Calculated properties

AlC4N2H4Br3 (C2/c) was studied in r²SCAN+D4, where its cell volume equals 859.6 Å³ and its number of formula units Z equals 4.
WS2 (P63/mmc) was studied in optB88-vdW, where its cell volume equals 110.8 Å³ and its number of formula units Z equals 2.